First-principles data

formula, symmetry, theory, result
Suzuki phase F8Li6Mg, -, r²SCAN, volume of the conventional unit cell (60 atoms) 536.4 Å³; volume per atom 8.940 Å³
AgHgLiS3SnTe, P1, r²SCAN, volume of the conventional unit cell (Z = 1) 207.4 Å³
Ho3PrRb4Se8, R-3m, r2SCAN+rVV10, "volume of the conventional unit cell (hexagonal axes, Z = 3) 1463 Å³"
pyrite-type tin(IV) oxide, -, rigid-ion Morse (force field), volume of the conventional unit cell 133.3 Å³; number of atoms in the cell 12